r²SCAN+rVV10 run on CsI2 (C2/m, No. 12) finished: cell volume V (12 atoms) = 660.1 Å³
GGA-PBEsol run on Cs2TlInBr4 (P2/m, No. 10) finished: unit cell volume = 322.4 Å³, number of formula units Z = 1, volume per atom = 40.30 Å³